Crystal; Space group; Case; Functional; Remark; Result
Cs₂La₂CeS₆; C2/m, no. 12; -; r2SCAN+rVV10; -; "rms vibrational amplitude of Ce in the a direction at 298 K 0.088 angstrom; r.m.s. amplitude of vibration of cerium parallel to the b axis at 298 K 0.084 angstrom; root mean square atomic displacement (Ce, ∥ c, 298 K) 0.112 angstrom; rms vibrational amplitude of S in the a direction at 298 K 0.110 angstrom; r.m.s. amplitude of vibration of sulfur parallel to the b axis at 298 K 0.109 angstrom; root mean square atomic displacement (S, ∥ c, 298 K) 0.117 angstrom"
Ag₂MgBr₄; I4̄2m, no. 121; -; r2SCAN+rVV10; -; "average atomic basin volume of silver from Bader analysis 24.6 Å3; average atomic basin volume of magnesium from Bader analysis 6.6 Å3; average atomic basin volume of bromine from Bader analysis 38.4 Å3"
ordered Ga₀.₈Al₀.₂P; Imm2, no. 44; -; r²SCAN; doubtful; effective mass of electrons 0.34 m_0
Th₈In; I4/mmm, no. 139; -; r²SCAN; -; "average atomic basin volume of thorium from Bader analysis 31.9 Å3; average atomic basin volume of indium from Bader analysis 30.5 Å3"
C10H21Cl2N3OPt; P-1; -; r2SCAN+rVV10; -; "occupation n_2p per C atom 2.9; VBM-referenced center of mass of the occupied C 2p partial DOS -5.32 eV; occupation n_2p per O atom 4.7; VBM-referenced center of mass of the occupied O 2p partial DOS -3.19 eV; occupation n_3p per Cl atom 5.5; VBM-referenced center of mass of the occupied Cl 3p partial DOS -1.97 eV"
Mg5Cu6Zn; Immm; -; r²SCAN; -; "EFG Vzz (Zn) 0.38 ×10²¹ V/m²; electric field gradient asymmetry η at the zinc nucleus 0.39; modulus of the zinc nuclear quadrupole coupling e²Qq/h 1.11 MHz; position of the highest-frequency peak in the zinc NQR spectrum 0.323 MHz"
Mg₂Pd₄SnBi; R3̄m, no. 166; -; r²SCAN; -; "average Bader charge of Mg 1.61 e; average Bader charge of Pd -0.92 e; average Bader charge of Sn 0.41 e; average Bader charge of Bi 0.04 e"
Zn/AlP(001) Schottky junction; -; -; r2SCAN with HSE06 band edges; "this method failed a lab check: a barrier's change between two contacts on one III–V crystal; this method failed a lab check: a barrier's change between two nitrides or other such compounds on Si or Ge"; "electron injection barrier 0.81 eV; hole injection barrier 1.45 eV"
YNiAl; Pnma, no. 62; -; r²SCAN; -; ΔEf -0.60 eV/atom
FeP4; -; (110) film, about 9 Å thick, with As for the outermost P; mBEEF; -; EA 4.30 eV
Ru₂RhAl₄; R3̄m, no. 166; -; GGA-PBEsol; -; "average DOS within approximately ±0.2 eV of the Fermi level 0.412 states/eV per atom; shear modulus (VRH average) 67.04 GPa; Young's modulus E in the Hill approximation 178.0 GPa; elastic modulus C11 288.7 GPa; elastic modulus C12 124.5 GPa; elastic modulus C13 108.4 GPa"
MoFe₅Pt₆; Immm, no. 71; -; r²SCAN; -; "average atomic basin volume of molybdenum from Bader analysis 12.7 Å3; average atomic basin volume of iron from Bader analysis 10.3 Å3; average atomic basin volume of platinum from Bader analysis 17.6 Å3"
Hg4BeSe4Te; Imm2; -; GGA-PBEsol; -; ΔEf -0.23 eV/atom
YbFe2Ge2; I4/mmm; spins ferromagnetic; HSE; -; mean atomic volume 17.7 Å3/atom
SrLa2Fe2O7; I4/mmm; -; r2SCAN+U; -; "average atomic basin volume of strontium from Bader analysis 16.3 Å3; average atomic basin volume of lanthanum from Bader analysis 18.0 Å3; average atomic basin volume of iron from Bader analysis 7.2 Å3; average atomic basin volume of oxygen from Bader analysis 12.9 Å3"
PaNbVO₆; P3̄1c, no. 163; -; HSE; -; "largest absolute integrated magnetization in any V atomic sphere 2.05 μ_B; largest absolute integrated magnetization in any Pa atomic sphere 0.11 μ_B"